DFT results

* Pm-3m KMgF3(110) on I-42d CuGaSe2(110): r2SCAN+rVV10 work of separation 0.626 J/m², shortest distance across 2.00 Å, interface dipole -1.22 eV
* I4mm BaSrTi2O6(100) [perovskite (110)] on F-43m DyNiSb(110): r2SCAN+rVV10 work of separation 1.66 J/m², shortest distance across 2.00 Å, interface dipole 0.18 eV
* F-43m GaN(110) covered by I-42m V3S(100): r2SCAN+rVV10 (remark: this method failed a lab check: work of separation) work of separation 2.86 J/m²
* P-1 In4Sn3O12(01-1) covered by P42/mnm TiO2(110): r2SCAN+rVV10 work of separation 1.28 J/m², shortest distance across 1.88 Å, interface dipole 0.0685 eV
* Fm-3m Ag(111) on Im-3m W(111): r2SCAN+rVV10 work of separation 2.80 J/m², shortest distance across 2.66 Å, contact potential 0.193 eV
* Pmn21 Cu2HgSiSe4(110) covered by C2/m HgCdO2(100): r2SCAN+rVV10 work of separation 0.460 J/m², shortest distance across 2.01 Å, interface dipole -0.214 eV
* Cmcm TiSi2(010) covered by Pm-3m LaPd3(110): r2SCAN+rVV10 work of separation 3.51 J/m², shortest distance across 2.32 Å, contact potential -1.08 eV
* Fe2P-structured Pd2Si(11−21)–W(110) interface: r2SCAN+rVV10 work of separation 4.04 J/m², work of adhesion (at most twice the metal's surface energy) 4.04 J/m², contact angle 88 degrees, spacing 1.96 Å
* I4/mmm Ca4Sb2O(001) covered by Fd-3m MgSc2S4(100): r2SCAN+rVV10 work of separation 0.74 J/m², shortest distance across 2.66 Å
* Fd-3m MgSc2S4(110) covered by Fddd Sc2S3(001): r2SCAN+rVV10 work of separation 0.874 J/m², shortest distance across 2.48 Å, interface dipole 0.00874 eV
* Si3N4(0001) (α-silicon nitride type)–Mo(110) interface: r2SCAN+rVV10 (remark: this method failed its lab check) work of separation 2.78 J/m², work of adhesion (at most twice the metal's surface energy) 2.78 J/m², contact angle 100 degrees
* F-43m InP(110) covered by I4/mmm PbF4(001), coincidence cell 2: r2SCAN+rVV10 work of separation 2.70 J/m², shortest distance across 1.61 Å
* I4/mmm Sr4P2O(001) covered by R-3c GaBO3(10-14): r2SCAN+rVV10 work of separation 1.02 J/m², shortest distance across 2.28 Å, interface dipole 0.425 eV
* wolframite-structured InTaO4(010)–Sn(100) interface: r2SCAN+rVV10 (remark: this method failed a lab check: a work of adhesion's change between two substrates) work of separation 0.720 J/m², work of adhesion (at most twice the metal's surface energy) 0.719 J/m²
* F-43m BeSe(110) covered by F-43m InP(110): r2SCAN+rVV10 work of separation 0.337 J/m², shortest distance across 2.19 Å, interface dipole 0.0439 eV
* P6/mmm NbAu2(10-10) covered by C2/m CuAl(001): r2SCAN+rVV10 work of separation 3.82 J/m², shortest distance across 2.60 Å, contact potential -0.16 eV
* I4/mmm TiAl3(101) covered by P63mc Ru7B3(10-10): r2SCAN+rVV10 work of separation 4.88 J/m², shortest distance across 2.28 Å, contact potential 0.33 eV
* P63/mmc InGaO3(0001) covered by Fm-3m K2PdCl6(111): r2SCAN+rVV10 work of separation 0.317 J/m², shortest distance across 2.74 Å, interface dipole -0.297 eV
* R-3m Bi(0001) covered by Cmc21 WP2(111): r2SCAN+rVV10 work of separation 0.923 J/m², shortest distance across 2.80 Å, contact potential 0.536 eV
* P4mm PbTiO3(100) covered by R-3m RbLaSe2(10-14): r2SCAN+rVV10 work of separation 0.79 J/m², shortest distance across 2.53 Å, interface dipole 0.10 eV
* P63/mmc Zr3Al3C5(0001) covered by Pm-3m LaPb3(111): r2SCAN+rVV10 work of separation 1.68 J/m², shortest distance across 2.80 Å, contact potential 0.905 eV
* Fm-3m Rh(111) covered by Im-3m V(110), coincidence cell 4: r2SCAN+rVV10 work of separation 6.57 J/m², shortest distance across 2.45 Å, contact potential -0.273 eV
* F-43m CuI(110) covered by P63/mmc C(0001): r2SCAN+rVV10 (remark: this method failed a lab check: work of separation) work of separation 0.22 J/m²
* bilayer PdS2: r2SCAN+rVV10 (remark: this method failed a lab check: work of separation) work of separation 0.407 J/m²
* Fm-3m RbH(100) covered by Fm-3m Ag(100): r2SCAN+rVV10 (remark: this method failed a lab check: work of separation) work of separation 0.531 J/m²
* P63/mmc NiSb(10-10) covered by Fd-3m LaRu2(100): r2SCAN+rVV10 work of separation 2.51 J/m², shortest distance across 2.55 Å, contact potential -1.01 eV
* R-3m RbNdS2(10-14) on F-43m CdS(110): r2SCAN+rVV10 work of separation 0.67 J/m², shortest distance across 2.61 Å, interface dipole -1.62 eV
* I-42m Cu2CdSiTe4(001) on Pa-3 ZnSe2(100): r2SCAN+rVV10 work of separation 0.58 J/m², shortest distance across 2.41 Å, interface dipole -0.13 eV
* Pm-3m FeCo(110) on Pm-3m KTaO3(110): r2SCAN+rVV10 (remark: this method failed a lab check: work of separation) work of separation 1.42 J/m²
* F-43m YPtSb(110) on F-43m GaAs(110): r2SCAN+rVV10 work of separation 1.19 J/m², shortest distance across 2.48 Å, interface dipole -0.666 eV
* Re(0001) on N-ended Ta2N(0001) (ε-Fe2N structure): r2SCAN+rVV10 work of separation 3.30 J/m², work of adhesion (at most twice the metal's surface energy) 3.30 J/m², contact angle 88.4 degrees, spacing 1.44 Å
* Fm-3m BaO(100) covered by Pnma GeSe(100): r2SCAN+rVV10 work of separation 0.609 J/m², shortest distance across 1.79 Å, interface dipole 1.70 eV